DFT results

compound; symmetry; theory; result
germanium carbide; Cm, no. 8; DFT-PBEsol; unit-cell volume (20 atoms) 242.0 Å³
TaNbTe8; P422, no. 89; PET-OMat-S (machine-learned potential); "unit-cell volume 300.3 Å³; number of formula units Z 1"
Ir10CoNi; Cm; PET-OMat-S (machine-learned potential); "unit-cell volume 337.7 Å³; number of atoms in the cell 24; volume per atom 14.07 Å³"
WMo2Se2Te4; P3m1, no. 156; BEEF-vdW; "unit-cell volume 233.6 Å³; number of atoms in the cell 9"
potassium dichloroargentate; I41/amd, no. 141; r²SCAN+rVV10; unit-cell volume (16 atoms) 406.7 Å³
Sn5Si3; P-43m, no. 215; DFT-PBE; "unit-cell volume (8 atoms) 239.8 Å³; volume per atom 29.98 Å³"
Ga7Sb6As; R3m; DFT (LDA); unit-cell volume (hexagonal axes, Z = 3) 1134 Å³
Ag3BiSe4; C2/m, no. 12; GAM; "unit-cell volume 428.5 Å³; number of atoms in the cell 16"
Nb2MoRu4Ir; P4/mmm, no. 123; DFT (LDA); unit-cell volume (8 atoms) 115.3 Å³
B20 CoSi; P213; DFT (LDA); "unit-cell volume 82.32 Å³; number of formula units Z 4"
PdPtB; Pmn21; DFT-r2SCAN; unit-cell volume (6 atoms) 77.68 Å³
Sc6Fe16Ga7Ge; Fm-3m, no. 225; DFT-r2SCAN; "unit-cell volume 1777 Å³; number of formula units Z 4; volume per atom 14.81 Å³"
BeHgSi2P4; I-4, no. 82; PET-MAD-S 1.6 (machine-learned potential); unit-cell volume (16 atoms) 301.7 Å³
Ta2O5; I4/mmm; MACE-MPA-0 (machine-learned potential); unit-cell volume (Z = 2) 265.5 Å³
RbCdAuS2; Pcca, no. 54; DFT-PBE; "unit-cell volume 582.0 Å³; number of atoms in the cell 20"
Sr3Cl2F4; P4/nmm, no. 129; r²SCAN+rVV10; unit-cell volume (18 atoms) 328.9 Å³